crystal  space group  method  result
Pr₂Te₄O₁₁  C2/c  revTPSS  volume of the unit cell 1055 Å³; number of formula units Z 4
Ti2In2N  R-3m  r²SCAN  volume of the unit cell (hexagonal axes) 246.7 Å³; number of formula units Z 3